Computed values

When Pb2Zr2N3F3 (Pmmm) is calculated with DFT-PBE, the cell volume is 154.2 Å³, the number of atoms in the cell is 10 and the volume per atom is 15.42 Å³. We ran DFT (r2SCAN) on BaCaIr4 (F-43m) and found that its cell volume is 458.9 Å³, its number of formula units Z is 4 and its volume per atom is 19.12 Å³.